Computed values

orthorhombic PrNiIn4 intermetallic (Cmcm, orthorhombic) was studied in DFT-r2SCAN, where its interband ε2 (0.5 eV) equals 73, its interband ε2 (0.75 eV) equals 50, its interband ε2 (1 eV) equals 42, its interband ε2 (1.25 eV) equals 34, its interband ε2 (1.5 eV) equals 30 and its interband ε2 (2 eV) equals 26.

Y6AsP2S3 (C2/m) was studied in DFT-r2SCAN, where its interband ε2 (0.5 eV) equals 9.1, its interband ε2 (0.75 eV) equals 4.1, its interband ε2 (1 eV) equals 1.8, its interband ε2 (1.25 eV) equals 0.96, its interband ε2 (1.5 eV) equals 0.58 and its interband ε2 (2 eV) equals 0.45.

Within DFT-r2SCAN, orthorhombic Ti2MoAu2 intermetallic (Cmmm, orthorhombic) is found to have an interband ε2 (3 eV) of 19 and an interband ε2 (5 eV) of 9.6.

Within DFT-r2SCAN, tetragonal NbPd6Sn intermetallic (P4/mmm, tetragonal) is found to have an interband ε2 (0.5 eV) of 22, an interband ε2 (0.75 eV) of 35, an interband ε2 (1 eV) of 60, an interband ε2 (1.25 eV) of 46, an interband ε2 (1.5 eV) of 42 and an interband ε2 (2 eV) of 35.

monoclinic CaAuZn11 intermetallic (C2/m, monoclinic) was studied in DFT-r2SCAN, where its interband ε2 (0.5 eV) equals 132, its interband ε2 (0.75 eV) equals 73, its interband ε2 (1 eV) equals 49, its interband ε2 (1.25 eV) equals 33, its interband ε2 (1.5 eV) equals 28 and its interband ε2 (2 eV) equals 24.

monoclinic Au3InGe (gold indium germanide) (P21/m, monoclinic) was studied in DFT-r2SCAN, where its interband ε2 (3 eV) equals 10 and its interband ε2 (5 eV) equals 4.9.

rhombohedral Hf2Pt3Au3 intermetallic (R32, rhombohedral) was studied in DFT-r2SCAN, where its interband ε2 (3 eV) equals 17 and its interband ε2 (5 eV) equals 12.

Within r2SCAN+rVV10, Ba2CaSn2Sb4 (C2/m) is found to have an interband ε2 (3 eV) of 16 and an interband ε2 (5 eV) of 6.9.

Within DFT-r2SCAN, Sr2PtGe3 (Fmmm) is found to have an interband ε2 (3 eV) of 11 and an interband ε2 (5 eV) of 6.3.

Within DFT-r2SCAN, tetragonal LaMg6Ga2 intermetallic (P4/mmm, tetragonal) is found to have an interband ε2 (0.5 eV) of 61, an interband ε2 (0.75 eV) of 40, an interband ε2 (1 eV) of 51, an interband ε2 (1.25 eV) of 48, an interband ε2 (1.5 eV) of 39 and an interband ε2 (2 eV) of 26.

Within DFT-r2SCAN, tetragonal La2Fe2Al intermetallic (P4/mbm, tetragonal) is found to have an interband ε2 (0.5 eV) of 72, an interband ε2 (0.75 eV) of 47, an interband ε2 (1 eV) of 40, an interband ε2 (1.25 eV) of 33, an interband ε2 (1.5 eV) of 31 and an interband ε2 (2 eV) of 22.

rhombohedral Ca2YAg2Al7 intermetallic (R-3m, rhombohedral) was studied in DFT-r2SCAN, where its interband ε2 (3 eV) equals 16 and its interband ε2 (5 eV) equals 5.1.

hexagonal Y3Mg3IrCuAg (P-6, hexagonal) was studied in DFT-r2SCAN, where its interband ε2 (3 eV) equals 9.7 and its interband ε2 (5 eV) equals 4.8.

Within DFT-r2SCAN, MgIr2Zn3Ge2 (P3m1) is found to have an interband ε2 (3 eV) of 11 and an interband ε2 (5 eV) of 11.

Within DFT-r2SCAN, orthorhombic Ag6AuZn5 intermetallic (Immm, orthorhombic) is found to have an interband ε2 (3 eV) of 6.7 and an interband ε2 (5 eV) of 3.7.

rhombohedral BaPt2CuGa4 intermetallic (R-3m, rhombohedral) was studied in DFT-r2SCAN, where its interband ε2 (0.5 eV) equals 65, its interband ε2 (0.75 eV) equals 33, its interband ε2 (1 eV) equals 19, its interband ε2 (1.25 eV) equals 17, its interband ε2 (1.5 eV) equals 16 and its interband ε2 (2 eV) equals 13.